Within r2SCAN+rVV10, Rh₄Nb₄SbAs₃ (space group No. 215) is found to have a cell volume V (12 atoms) of 216.2 Å³.
beta-zirconium chloronitride was studied in HSE06+D3, where its cell volume V (hexagonal axes) equals 299.5 Å³, its number of formula units Z equals 6 and its volume per atom equals 16.64 Å³.
GaLuO (space group No. 129) was studied in r2SCAN, where its cell volume V (6 atoms) equals 106.6 Å³.
AcBN2 (space group Cmc21) was studied in r2SCAN, where its cell volume V (16 atoms) equals 231.8 Å³.
Within MEAM (force field), Ni₄Fe (space group No. 87) is found to have a cell volume V of 111.9 Å³, a number of formula units Z of 2 and a volume per atom of 11.19 Å³.
Within PBEsol, IrFeAs (space group No. 189) is found to have a cell volume V of 126.7 Å³ and a number of formula units Z of 3.
Within PET-OMat-S (machine-learned potential), Sr2MnCdO2Se2 (space group Cm) is found to have a cell volume V (16 atoms) of 371.0 Å³.
MoTi₂₆Zr₂₇C₅₄ (space group No. 2) was studied in r2SCAN, where its cell volume V equals 1254 Å³, its number of formula units Z equals 1 and its volume per atom equals 11.61 Å³.
Within r2SCAN, Ti4C3N (space group Pm-3m) is found to have a cell volume V (Z = 1) of 79.56 Å³ and a volume per atom of 9.945 Å³.
Within r2SCAN+D3(BJ), V2AgGa (space group P21/m) is found to have a cell volume V (Z = 2) of 115.5 Å³.
Within r2SCAN, PdPtCu2 (space group P4/mmm) is found to have a cell volume V (4 atoms) of 53.40 Å³.
Within rev-vdW-DF2, barium diazenide (space group No. 152) is found to have a cell volume V of 163.2 Å³, a number of formula units Z of 3 and a volume per atom of 18.13 Å³.
SnCu₃Ag₃P (space group No. 25) was studied in PBE, where its cell volume V (Z = 1) equals 129.8 Å³.
Ba3Se2Te (space group P-3m1) was studied in PET-OMAD-S (machine-learned potential), where its cell volume V (Z = 1) equals 224.2 Å³.
Within r2SCAN, Sn₄Pt (space group No. 68) is found to have a cell volume V of 478.2 Å³ and a number of atoms in the cell of 20.
Within r2SCAN, Ga₂CoMn₃V₂ (space group No. 160) is found to have a cell volume V (hexagonal axes) of 320.9 Å³, a number of atoms in the cell of 24 and a volume per atom of 13.37 Å³.